First-principles data

r2SCAN meta-GGA run on Ti5Ga4 (P6_3/mcm, hexagonal) (remark: the magnetic order is undecided) finished: total spin moment = 2.44 μB per formula unit
DFT (PBEsol) run on Mn2CuGaN (P4/mmm, tetragonal) (remark: not the ground state) finished: net magnetic moment = 3.39 μB per formula unit
DFT (PBE) run on ScBiTi2O6 (P4/mmm, tetragonal) (remark: another spin order may be lower) finished: magnetic moment = 0.67 μB per formula unit
DFT (PBEsol) run on CuPSe (Pnma) finished: total spin moment per formula unit = 0.00 μB
HSE06 hybrid DFT run on ThNbN3 (Pnma) finished: magnetic moment per formula unit = 0.00 μB
r2SCAN meta-GGA run on MgZn3S4 (C2, monoclinic) finished: magnetic moment = 0.00 μB/formula unit
r2SCAN meta-GGA run on CePa9O20 (P-1) finished: total magnetic moment per formula unit = 7.00 μB
r2SCAN meta-GGA run on TaW2Sn (P4/nmm) finished: net moment = 0.00 μB/formula unit
r2SCAN+U run on RbYMnWO6 (P2_1, monoclinic) finished: net moment per formula unit = 0.00 μB
BLYP run on chalcopyrite CuFeS2 (remark: in its own antiferromagnetic order) finished: net magnetic moment = 0.00 μB per formula unit
DFT (PBEsol) run on W2FeB2 (P4/mbm, tetragonal) (remark: other calculations of this phase find no net moment) finished: total spin moment = 1.69 μB per formula unit
r2SCAN+rVV10 run on RbKNpBr6 (P-31c, trigonal) finished: total spin moment = 3.00 μB/formula unit
DFT (PBE) run on MnFe2Pd3 (P2/m, monoclinic) (remark: another spin order may be lower) finished: total spin moment = 10.75 μB per formula unit
DFT (PBE) run on TiBiSc2O6 (R3, rhombohedral) (remark: another spin order may be lower) finished: M_tot = 0.81 μB per formula unit
r2SCAN meta-GGA run on EuNi12B6 (R-3m, rhombohedral) finished: total spin moment = 0.00 μB per formula unit
r2SCANh run on Ba16NbP7O24N8 (Cm, monoclinic) finished: M_tot per f.u. = 0.00 Bohr magnetons
r2SCAN meta-GGA run on Sr3GaSb3 (C2/m, monoclinic) finished: magnetic moment per formula unit = 0.00 μB
r2SCAN+rVV10 run on Sb(SO4)F (P2_1/m, monoclinic) finished: total spin moment = 0.00 μB per formula unit
TM run on MnGa4 (Im-3m, cubic) finished: total magnetic moment = 0.00 μB per formula unit
r2SCAN meta-GGA run on CaH(NH2) (P2_1/c, monoclinic) finished: total magnetic moment = 0.00 μB/formula unit
r2SCAN meta-GGA run on Ba2Ca3Bi3O12 (P-62m) finished: M_tot = 0.00 μB per formula unit
r2SCAN+rVV10 run on CsTlBr2 (Amm2) finished: magnetic moment = 0.00 μB per formula unit
DFT (PBEsol) run on L12 Fe3Pt (Pm-3m, cubic) finished: net moment per formula unit = 8.10 μB
vdW-DF3-opt2 run on Ni2SiO4 (Fd-3m, cubic) (remark: in its own antiferromagnetic order) finished: net magnetic moment = 0.00 μB per formula unit